First-principles data

Q: What does r2SCAN+rVV10 give for orthorhombic Bi3AuBa2 [Pmm2]?
A: The cell volume (6 atoms) is 217.1 Å³ and the volume per atom is 36.18 Å³.

Task: estimate the DFT-PBEsol result for trigonal MoCs2F6 [P-3m1].
Answer: cell volume (9 atoms) 167.4 Å³

Q: What does DFT-HSE06 give for chalcopyrite CuGaS2 [I-42d]?
A: The cell volume (Z = 4) is 302.5 Å³ and the volume per atom is 18.91 Å³.

Q: What does r2SCAN+rVV10 give for orthorhombic CrCl2 [Pnnm]?
A: The cell volume (Z = 2) is 132.8 Å³ and the volume per atom is 22.13 Å³.

Q: What does rMS-RPBEl give for InSn [P-6m2]?
A: The cell volume (2 atoms) is 53.24 Å³.

Task: estimate the DFT-HSE06 result for trigonal W2Zn2Li2O9 [P-3c1].
Answer: cell volume (30 atoms) 325.8 Å³

Q: What does r2SCAN+SOC give for AlB2-type TaB2?
A: The cell volume (Z = 1) is 27.31 Å³.

Task: estimate the LAK result for tetragonal NbTe4 [P4/mcc].
Answer: cell volume (Z = 2) 321.7 Å³ and volume per atom 32.17 Å³

Task: estimate the DFT-r2SCAN result for Sr2Zn5Si3 [P4mm].
Answer: cell volume 190.8 Å³, number of atoms in the cell 10 and volume per atom 19.08 Å³

Q: What does r2SCAN+SOC give for TcPt3O6 [Cmmm]?
A: The cell volume is 226.9 Å³ and the number of atoms in the cell is 20.

Q: What does r2SCAN+U give for orthorhombic Cr2Hg6O9 [P212121]?
A: The cell volume is 1218 Å³ and the number of formula units Z is 4.

Q: What does DFT-PBEsol give for trigonal InCd9Sb2 [P-3m1]?
A: The cell volume is 276.5 Å³, the number of formula units Z is 1 and the volume per atom is 23.04 Å³.

Q: What does mBEEF give for monoclinic GaAgMgSe3 [Cm]?
A: The cell volume (Z = 2) is 308.1 Å³.

Q: What does AM05 give for hexagonal Cu6ZnSi [P-6m2]?
A: The cell volume (8 atoms) is 92.86 Å³.

Q: What does DFT-r2SCAN give for monoclinic VCrCoCaSe6 [P2/c]?
A: The cell volume is 1798 Å³ and the number of atoms in the cell is 80.

Q: What does r2SCAN+rVV10 give for orthorhombic SnPdTe3 [Pnma]?
A: The cell volume (20 atoms) is 554.4 Å³.

Q: What does PET-OMat-S (machine-learned potential) give for hexagonal Li3P?
A: The cell volume (Z = 2) is 116.9 Å³.

Task: estimate the PET-OMat-S (machine-learned potential) result for trigonal MoTiN [P3m1].
Answer: cell volume 36.89 Å³ and number of atoms in the cell 3

Q: What does DFT-PBEsol give for gamma-Si3N4 [Fd-3m]?
A: The cell volume (Z = 8) is 464.2 Å³.

Q: What does DFT-PBEsol give for Mg3CdO4 [R-3m]?
A: The cell volume (hexagonal axes) is 492.3 Å³, the number of formula units Z is 6 and the volume per atom is 10.26 Å³.

Q: What does DFT-r2SCAN give for triclinic RhGe3BAs4 [P1]?
A: The cell volume is 165.3 Å³, the number of formula units Z is 1 and the volume per atom is 18.37 Å³.

Task: estimate the DFT-r2SCAN result for tetragonal ordered HfSi0.5Ge0.5O4 [I-4m2].
Answer: cell volume 266.6 Å³ and number of atoms in the cell 24

Q: What does SevenNet-l3i5 (machine-learned potential) give for monoclinic Ga4In2PSbAs4 [Pm]?
A: The cell volume is 312.7 Å³ and the number of atoms in the cell is 12.

Q: What does DFT-r2SCAN give for orthorhombic BaRbSb [Pnma]?
A: The cell volume is 551.3 Å³ and the number of atoms in the cell is 12.

Task: estimate the DFT-r2SCAN result for monoclinic Bi2Sc3ZrLa4Sb2 [C2].
Answer: cell volume 704.7 Å³ and number of atoms in the cell 24

Q: What does DFT-HSE06 give for orthorhombic SnAg2GeTe4 [Fmm2]?
A: The cell volume is 1052 Å³ and the number of formula units Z is 4.

Q: What does r2SCAN+rVV10 give for orthorhombic HgAgZr4Hf2 [Pmmm]?
A: The cell volume is 168.2 Å³ and the number of formula units Z is 1.

Q: What does vdW-DF3-opt2 give for hexagonal TiS [P-6m2]?
A: The cell volume (Z = 1) is 29.27 Å³.

Q: What does DFT-r2SCAN give for orthorhombic ordered Cu2ZnAl0.5Ga1.5 [Pmm2]?
A: The cell volume (10 atoms) is 144.2 Å³.

Task: estimate the DFT (LDA) result for orthorhombic AlIrRhTa [Pmmm].
Answer: cell volume 58.24 Å³ and number of atoms in the cell 4

Q: What does EAM (force field) give for W4Cu [I4/m]?
A: The cell volume is 154.6 Å³, the number of atoms in the cell is 10 and the volume per atom is 15.46 Å³.

Task: estimate the DFT-r2SCAN result for hexagonal PbCaLi [P-6m2].
Answer: cell volume 232.2 Å³ and number of formula units Z 3